With TM, we obtain for InIrSr (Pnma, no. 62) an electronic density of states near the Fermi level (within about 0.4 eV) of 0.477 states/eV per atom.
Calculations on CoTaSe$_5$ (Cmcm, no. 63) with r2SCAN+rVV10 yield an electronic density of states near the Fermi level (within about 0.4 eV) of 0.566 states/eV per atom.
Calculations on W$_3$Si$_4$C$_7$ (R3m, no. 160) (P = 7.5 GPa) with vdW-DF-cx yield an electronic density of states near the Fermi level (within about 0.4 eV) of 0.327 states/eV per atom.
With HSE06 hybrid DFT, we obtain for RuHf$_2$Si$_2$ (C2/m, no. 12) an electronic density of states near the Fermi level (within about 0.4 eV) of 0.312 states/eV per atom.
With HSE06 hybrid DFT, we obtain for Bi$_2$TiHf$_3$As$_2$ (P3m1, no. 156) an electronic density of states near the Fermi level (within about 0.4 eV) of 0.273 states/eV per atom.
With HSE06 hybrid DFT, we obtain for Cu replacing Mg (Cu$_\text{Mg}$) (next to 1 Mg, 3 Ru and 12 Zn) in Zn$_8$RuMg$_3$ (P3m1, no. 156) (1 out of 9) an electronic density of states near the Fermi level (within about 0.4 eV) of 0.170 states/eV per atom.
With r2SCAN meta-GGA, we obtain for Ge replacing Fe (Ge$_\text{Fe}$) (next to 8 Fe) in D03 GaFe$_3$ (4.17% Ge doping) an electronic density of states near the Fermi level (within about 0.4 eV) of 0.740 states/eV per atom, a spin polarization near the Fermi level of -56.06 %, a net spin magnetisation per cell of 57.97 μ_B and a maximum local spin moment of 2.682 μ_B.
Calculations on a neutral missing Ni atom (v$_\text{Ni}$) in Ni$_4$PtCo$_4$ (I4/mmm, no. 139) (27-atom simulation cell) with BEEF-vdW yield an electronic density of states near the Fermi level (within about 0.4 eV) of 1.114 states/eV per atom, a spin polarization near the Fermi level of -64.16 %, a net spin magnetisation per cell of 28.17 μ_B and a maximum local spin moment of 1.778 μ_B.
With DFT-LDA, we obtain for Zr replacing Ca (Zr$_\text{Ca}$) in Cu$_2$CaO$_3$ (Pmmn, no. 59) (1 out of 8) an electronic density of states near the Fermi level (within about 0.4 eV) of 0.308 states/eV per atom.
With r2SCAN meta-GGA, we obtain for NbHfCSe (P$\bar{6}$m2, no. 187) an electronic density of states near the Fermi level (within about 0.4 eV) of 0.337 states/eV per atom.
Calculations on BiSn$_2$Ag$_6$Ni$_3$ (P3m1, no. 156) (in the unit cell of Ni$_3$Cu$_6$Sn$_2$Bi) with WC yield an electronic density of states near the Fermi level (within about 0.4 eV) of 0.361 states/eV per atom.
With DFT (PBEsol), we obtain for BiSn$_2$Hg$_2$As$_3$ (C2, no. 5) an electronic density of states near the Fermi level (within about 0.4 eV) of 0.134 states/eV per atom and an alloy formation enthalpy from the I$\bar{4}$2d parent compounds HgSnAs$_2$ and HgSnBi$_2$ of 13.54 meV/atom.